{"compound": "MoNaO2", "space_group": "P-1, #2", "system": "temperature: 900, bands: hse06, carriers: electrons, doping: 19", "method": "AMSET without the carriers' screening of phonons (r2SCAN's bands fitted to HSE06's, with spin-orbit coupling)", "electron mobility at 900 K (AMSET) [cm²/(V s)]": 3, "electron drift mobility along the second-best axis at T = 900 K from AMSET [cm²/(V s)]": 2, "polar optical phonon (POP) fraction of intrinsic electron scattering at 900 K [%]": 97, "electron POP scattering rate at 900 K (undoped crystal) [per ps]": 354.1, "AMSET carrier mobility at an n-type doping level of 10¹⁹ cm⁻³ and T = 900 K [cm²/(V s)]": 2, "electrical conductivity σ calculated with AMSET for 10¹⁹ cm⁻³ electron doping at 900 K [S/cm]": 4}
{"compound": "Ac2BaTe5Zn", "space_group": "I4/mcm, #140", "system": "temperature: 900, bands: hse06, carriers: electrons, doping: 19", "method": "AMSET without the carriers' screening of phonons (r2SCAN's bands fitted to HSE06's, with spin-orbit coupling)", "electron mobility at 900 K (AMSET) [cm²/(V s)]": 6, "electron drift mobility along the second-best axis at T = 900 K from AMSET [cm²/(V s)]": 9, "polar optical phonon (POP) fraction of intrinsic electron scattering at 900 K [%]": 98, "electron POP scattering rate at 900 K (undoped crystal) [per ps]": 500.5, "AMSET carrier mobility at an n-type doping level of 10¹⁹ cm⁻³ and T = 900 K [cm²/(V s)]": 6, "electrical conductivity σ calculated with AMSET for 10¹⁹ cm⁻³ electron doping at 900 K [S/cm]": 10}